Computed values

I41md NbAs(101) on Cmc21 MoP2(010), fit 2 by r²SCAN+rVV10 → work of separation W$_{sep}$ 1.96 J/m2, minimum atom–atom distance between film and substrate 2.20 Å, ΔΦ (NbAs relative to MoP$_{2}$) -0.453 eV
B1 NdSb(100)/cubic RbAu(100) by r²SCAN+rVV10 (remark: this method failed a lab check: work of separation) → work of separation W$_{sep}$ 0.68 J/m2
rhombohedral Ba$_{2}$NF(10$\bar{1}$4)/cubic BaS(100) by r²SCAN+rVV10 → work of separation W$_{sep}$ 0.443 J/m2, minimum atom–atom distance between film and substrate 2.82 Å, interface dipole -0.479 eV
trigonal Sb$_{2}$Te(0001)/B2 NdZn(110) by r²SCAN+rVV10 → work of separation W$_{sep}$ 1.74 J/m2, minimum atom–atom distance between film and substrate 2.64 Å, ΔΦ (Sb$_{2}$Te relative to NdZn) 1.06 eV
orthorhombic WP$_{2}$(111)/trigonal SrMg$_{2}$As$_{2}$(0001) by r²SCAN+rVV10 (remark: this method failed a lab check: work of separation) → work of separation W$_{sep}$ 1.18 J/m2
cubic NiAl(110)/chalcopyrite-type ZnSnSb$_{2}$(110) by r²SCAN+rVV10 (remark: this method failed a lab check: work of separation) → work of separation W$_{sep}$ 1.58 J/m2
tetragonal CuAlS$_{2}$(110)/rhombohedral CaCO$_{3}$(21$\bar{3}$4) by r²SCAN+rVV10 → work of separation W$_{sep}$ 0.86 J/m2, minimum atom–atom distance between film and substrate 1.82 Å, interface dipole 1.99 eV
cubic Laves phase NdMg$_{2}$(111)/B35 CoSn(0001) by r²SCAN+rVV10 → work of separation W$_{sep}$ 2.92 J/m2, minimum atom–atom distance between film and substrate 2.38 Å, ΔΦ (NdMg$_{2}$ relative to CoSn) -1.46 eV
trigonal Ni$_{2}$In$_{3}$(01$\bar{1}$1)/cubic TiC(100) by r²SCAN+rVV10 → work of separation W$_{sep}$ 2.47 J/m2, minimum atom–atom distance between film and substrate 1.93 Å, ΔΦ (Ni$_{2}$In$_{3}$ relative to TiC) -0.338 eV
face-centered cubic Pt(111)/α-GaF$_{3}$(0001) by r²SCAN+rVV10 (remark: this method failed a lab check: work of separation) → work of separation W$_{sep}$ 0.97 J/m2
cubic Cs$_{2}$PbCl$_{6}$(111)/α-CaF$_{2}$(111) by r²SCAN+rVV10 → work of separation W$_{sep}$ 0.299 J/m2, minimum atom–atom distance between film and substrate 3.15 Å, interface dipole -0.261 eV
rhombohedral La$_{4}$Ti$_{3}$O$_{12}$(0001)/cubic PbTe(111) by r²SCAN+rVV10 → work of separation W$_{sep}$ 0.74 J/m2, minimum atom–atom distance between film and substrate 2.37 Å, interface dipole -1.25 eV
Pd(001)/ThH2-type Pt$_{2}$Si(101) stack by r²SCAN+rVV10 → work of separation W$_{sep}$ 3.16 J/m2, W$_{ad}$ (capped at 2γ_metal) 3.16 J/m2, wetting angle 60 °, interfacial distance 1.45 Å
CuPd(110) on Ta2C(01−11) (anti-CdI2 structure) by r²SCAN+rVV10 (remark: this method failed its lab check) → work of separation W$_{sep}$ 3.70 J/m2, W$_{ad}$ (capped at 2γ_metal) 3.70 J/m2, wetting angle 26 °
tetragonal CaHCl(001)/cubic Si(110), fit 3 by r²SCAN+rVV10 → work of separation W$_{sep}$ 0.234 J/m2, minimum atom–atom distance between film and substrate 3.47 Å, interface dipole 0.0895 eV
ζ-Fe2N-type W$_{2}$C(101)/rhombohedral Pt$_{3}$Te$_{4}$(0001) by r²SCAN+rVV10 → work of separation W$_{sep}$ 2.21 J/m2, minimum atom–atom distance between film and substrate 2.64 Å, ΔΦ (W$_{2}$C relative to Pt$_{3}$Te$_{4}$) -0.498 eV
cubic CaTe(100)/tetragonal Ca$_{4}$As$_{2}$O(001), fit 2 by r²SCAN+rVV10 → work of separation W$_{sep}$ 0.404 J/m2, minimum atom–atom distance between film and substrate 3.15 Å, interface dipole 0.109 eV
cubic TiW(111) [bcc (111)]/rhombohedral GeSb$_{2}$Te$_{4}$(0001) by r²SCAN+rVV10 (remark: this method failed a lab check: work of separation) → work of separation W$_{sep}$ 1.93 J/m2
t-ZrO$_{2}$(001)/orthorhombic ZnAs(100) by r²SCAN+rVV10 → work of separation W$_{sep}$ 0.758 J/m2, minimum atom–atom distance between film and substrate 2.06 Å, interface dipole -0.484 eV
cubic PbS(111)/wurtzite-stannite Cu$_{2}$MgSiS$_{4}$(010) by r²SCAN+rVV10 → work of separation W$_{sep}$ 0.23 J/m2, minimum atom–atom distance between film and substrate 3.24 Å, interface dipole -0.19 eV
tetragonal AgGaSe$_{2}$(101)/chalcopyrite MgGeAs$_{2}$(101), fit 2 by r²SCAN+rVV10 → ideal work of separation 0.84 J/m2, d$_{min}$ across the interface 2.48 Å, interface dipole 0.72 eV
Sn(100)/TiSi$_{2}$(111) (C54 type) stack by r²SCAN+rVV10 → work of separation W$_{sep}$ 1.20 J/m2, W$_{ad}$ (capped at 2γ_metal) 1.19 J/m2, wetting angle 0 °, interfacial distance 1.97 Å
orthorhombic InS(101)/hexagonal MoTe$_{2}$(0001) by r²SCAN+rVV10 → work of separation W$_{sep}$ 0.404 J/m2, minimum atom–atom distance between film and substrate 3.37 Å, interface dipole 0.309 eV
tetragonal PdS(101)/cubic Si(110), fit 2 by r²SCAN+rVV10 → work of separation W$_{sep}$ 2.06 J/m2, minimum atom–atom distance between film and substrate 2.21 Å, interface dipole 0.326 eV
tetragonal Sn(110)/hexagonal C(0001), fit 2 by r²SCAN+rVV10 → work of separation W$_{sep}$ 0.297 J/m2, minimum atom–atom distance between film and substrate 3.70 Å, ΔΦ (Sn relative to C) 0.178 eV
monoclinic Cu$_{2}$GeSe$_{3}$(010)/rhombohedral SrCN$_{2}$(01$\bar{1}$2) by r²SCAN+rVV10 → work of separation W$_{sep}$ 0.82 J/m2, minimum atom–atom distance between film and substrate 2.06 Å, interface dipole 2.81 eV
tetragonal NbRu(101)/cubic BaO(100) by r²SCAN+rVV10 (remark: this method failed a lab check: work of separation) → work of separation W$_{sep}$ 1.46 J/m2
P41212 SiO2(001) on R-3m Bi2Se3(0001) by r²SCAN+rVV10 → work of separation W$_{sep}$ 0.227 J/m2, minimum atom–atom distance between film and substrate 2.12 Å, interface dipole 0.610 eV
R-3m KLaTe2(10-14) on I-42d CuInS2(101) by r²SCAN+rVV10 → work of separation W$_{sep}$ 0.679 J/m2, minimum atom–atom distance between film and substrate 2.76 Å, interface dipole -1.46 eV
orthorhombic Ca$_{2}$Si(011)/cubic LaAlO$_{3}$(110) by r²SCAN+rVV10 → work of separation W$_{sep}$ 1.08 J/m2, minimum atom–atom distance between film and substrate 2.34 Å, interface dipole -0.237 eV
body-centered cubic Nb(110)/tetragonal CuGaS$_{2}$(103), fit 4 by r²SCAN+rVV10 (remark: this method failed a lab check: work of separation) → work of separation W$_{sep}$ 2.88 J/m2
cubic LaAlO$_{3}$(110)/rhombohedral TiNb$_{3}$O$_{6}$(10$\bar{1}$1) by r²SCAN+rVV10 → work of separation W$_{sep}$ 1.83 J/m2, minimum atom–atom distance between film and substrate 1.88 Å, interface dipole -0.727 eV